ZrTi2ZnIn2 [I4/mmm] was studied in DFT-LDA (remark: doubtful: it includes the strain energy of another functional's geometry), where its mixing enthalpy with respect to P4/mmm Zr3ZnIn2 and P4/mmm Ti3ZnIn2 equals 9.882 meV per atom.